Ca₄Pd₃Ga in Pmm2 | DFT-r2SCAN | energy of formation: -0.65 eV/atom
Y₃MgAgAu₂In₂ in Amm2 | DFT-r2SCAN | energy of formation: -0.72 eV/atom